{"formula": "C6H7IO3", "sg": "P21", "xc": "r2SCAN+rVV10", "elastic constant (C11) [GPa]": 30.2, "elastic constant (C12) [GPa]": 9.8, "elastic constant (C13) [GPa]": 7.1, "elastic constant (C22) [GPa]": 20.1, "elastic constant (C23) [GPa]": 3.5, "elastic constant (C33) [GPa]": 54.1}
{"formula": "Cl7 Nb3 Se5(10-1) surface", "sg": "P21/m, no. 11", "case": "terminated by 3 Se over Cl, from the bulk band edges", "xc": "r2SCAN+rVV10", "surface electron affinity [eV]": 4.39}
{"formula": "Fe1 O8 S2", "sg": "C2/m, no. 12", "xc": "r2SCAN+U+rVV10", "site moments (Fe) [μB]": 4.04}
{"formula": "Li2HfCl6", "sg": "R-3", "case": "sheet, 3 layers", "xc": "HSE06+D3", "cleavage energy [J/m²]": 0.16}
{"formula": "Sr2SeS", "sg": "P4/nmm", "xc": "r2SCAN+rVV10", "shear modulus [GPa]": 33.2, "Young's modulus [GPa]": 81.7, "Poisson ratio": 0.23, "density [g/cm³]": 4.12, "hydrostatic bulk modulus [GPa]": 50.1, "universal anisotropy index": 0.63}
{"formula": "amorphous Sn13Se87", "xc": "r2SCAN+rVV10", "remark": "a learned potential made the glass; this method failed its lab check; its conductivities tend to be low", "Allen-Feldman thermal conductivity at 300 K [W/(m K)]": 0.129, "thermal diffusivity at 300 K [mm²/s]": 0.102}
{"formula": "Sb3 Sn3 Y10", "sg": "P-62m, no. 189", "xc": "r²SCAN", "mean Bader basin volume (Y) [Å³]": 20.3, "mean Bader basin volume (Sn) [Å³]": 41.5, "mean Bader basin volume (Sb) [Å³]": 40.8}
{"formula": "La4 Mg1 Te8 Y3", "sg": "R-3m, no. 166", "xc": "r2SCAN+rVV10", "colour CIELAB (L*)": 50, "colour CIELAB (a*)": 15, "colour CIELAB (b*)": 8, "colour CIELAB (C*)": 17}
{"formula": "B1 Fe4 Y1", "sg": "P6/mmm, no. 191", "xc": "r²SCAN", "elastic constant (C11) [GPa]": 262, "elastic constant (C12) [GPa]": 86.0, "elastic constant (C13) [GPa]": 89.1, "elastic constant (C33) [GPa]": 294, "elastic constant (C44) [GPa]": 84.0}
{"formula": "natrotantite (Na2Ta4O11)", "case": "antisite Na on the Ta sublattice, Wyck. 6b, frac. coords. 0 0 0", "xc": "HSE06", "transition level above valence band (0/-1) [eV]": 1.72, "transition level below conduction band (0/-1) [eV]": 3.30, "transition level above valence band (-1/-4) [eV]": 1.83, "transition level below conduction band (-1/-4) [eV]": 3.18}
{"formula": "Ga2 O5 Zn2", "sg": "R3m, no. 160", "case": "(10-10) plane strained biaxially by +1.5%", "xc": "r2SCAN+D4", "energy relative to the unstrained cell [meV/atom]": 3.541, "mean in-plane stress, positive in tension [GPa]": 3.497}
{"formula": "Ca1 Cl6 Cs1 Mn1", "sg": "C2, no. 5", "xc": "PET-OMat-S (machine-learned potential)", "lowest optical phonon at the zone centre (negative if imaginary) [cm⁻¹]": 34.53}
{"formula": "Ba3 Mg1 Sn2", "sg": "Ibam, no. 72", "xc": "r²SCAN", "field gradient Vzz (Mg) [×10²¹ V/m²]": 0.22, "field gradient's asymmetry (Mg)": 0.02, "quadrupole coupling size (Mg) [MHz]": 1.04, "highest NQR line (Mg) [MHz]": 0.311, "field gradient Vzz (Sn) [×10²¹ V/m²]": 10.3, "field gradient's asymmetry (Sn)": 0.75}
{"formula": "As1 B1 O3 Se1", "sg": "C2/m, no. 12", "xc": "r2SCAN+rVV10", "density [g/cm³]": 3.71, "energy above competing phases [meV/atom]": 135, "cohesive energy [eV/atom]": 4.92, "states at Fermi level [per eV per atom]": 0.06}
{"formula": "Ba1 Cl1 O4 Re1", "sg": "Pmn21, no. 31", "xc": "r²SCAN", "hole mass (along a) [m_e]": 1.3, "hole mass (along c) [m_e]": 2.4}
{"formula": "Cr1 In1 Se3", "sg": "Cmc21, no. 36", "xc": "r2SCAN+rVV10", "hole density of states mass [m_e]": 0.72, "effective density of valence states at 300 K [per cm³]": 1.5e+19, "distance to the next valence band of its spin [eV]": 0.27}